Computed values

rVV10 gives NiPtIr₂ (space group P4/mmm) a mean atomic volume of 14 Å3/atom.

r²SCAN gives Bi₂FeZr₆ (space group P-62m) a mean atomic volume of 22 Å3/atom.

SevenNet-0 (machine-learned potential) predicts that Pd₇Ta (space group I4/mmm) (under biaxial strain of +3% in the (110) plane) has a mean atomic volume of 16 Å3/atom.

r²SCAN predicts that Sn₂ZnSr₃ (space group Pnma) has a mean atomic volume of 34 Å3/atom.

r²SCAN gives La3Mg7Al4 (space group C2/m) a mean atomic volume of 25 Å3/atom.

r²SCAN gives Tl2PaTaO8 (space group Cmmm) a mean atomic volume of 14 Å3/atom.

r²SCAN predicts that ordered Ge₀.₇₅Si₀.₂₅ (space group Pmma) (under biaxial strain of +3% in the (010) plane) has a mean atomic volume of 23 Å3/atom.

r²SCAN gives InPdBaSi₂ (space group I4mm) a mean atomic volume of 23 Å3/atom.